Computed values

| compound | space group | functional | remark | result |
|---|---|---|---|---|
| NaTl2VCl6 | C2/m | r²SCAN+U | - | total spin moment per formula unit 0.00 μB |
| Ba$_2$Ni$_6$As$_5$ | No. 139 | r2SCAN meta-GGA | - | magnetic moment 0.00 μB/formula unit |
| barium indium oxide | No. 46 | r²SCAN+rVV10 | - | net magnetic moment 0.00 μB per formula unit |
| SrCaBe$_2$O$_4$ | No. 7 | r²SCAN+rVV10 | - | net magnetic moment 0.00 μB/formula unit |
| Ti$_6$Mn$_9$Ga$_2$Si | No. 166 | r2SCAN meta-GGA | the magnetic order is undecided | total magnetic moment 3.57 μB per formula unit |
| KGaI2Br2 | Cc | r²SCAN+rVV10 | - | magnetic moment 0.00 μB per formula unit |
| Na2BeSi5 | I-42d | r2SCAN meta-GGA | - | net magnetic moment 0.00 μB per formula unit |
| CoPt$_6$Ni$_5$ | No. 65 | DFT (PBEsol) | - | magnetic moment 7.50 μB/formula unit |
| Lu$_5$Co$_6$Ni$_5$ | No. 166 | r2SCAN meta-GGA | the magnetic order is undecided | magnetic moment per formula unit 7.59 μB |
| Ca2Al3Ge | Cm | r2SCAN meta-GGA | - | magnetic moment 0.00 μB/formula unit |
| CoWN$_2$ | No. 194 | r2SCAN meta-GGA | - | total magnetic moment 0.00 μB/formula unit |
| Na$_{26}$Li$_2$Mg$_{24}$RhBi$_{25}$ | No. 3 | r²SCAN+rVV10 | the magnetic order is undecided | magnetic moment 0.99 μB/formula unit |